r²SCAN+U+rVV10 gives PaTiI₆ in No. 162 a ⟨q_Bader⟩(Pa) of 2.04 e, a ⟨q_Bader⟩(Ti) of 1.38 e and a ⟨q_Bader⟩(I) of -0.57 e. r²SCAN+rVV10 gives TlSe-type In₀.₅Ga₀.₅Se a K_0 of 37 GPa. DD-r²SCANH with spin-orbit coupling predicts that I-Cu2WS4 in I-42m has a bandgap difference (lowest direct − fundamental, DD-r2SCANH) of 0.33 eV. GGA-PBEsol gives LiNb₂Zn in No. 129 a net magnetization of 0.0 μB/atom.